Computed values

- Ta2CdBa3O9 (space group P-3m1, no. 164): DFT-HSE06 cell volume V (15 atoms) 217.5 Å³, volume per atom 14.50 Å³